SnAu2MgSSe3 in No. 8 by r²SCAN → ⟨d⟩ from the Au site to its 4 NNs 2.645 Å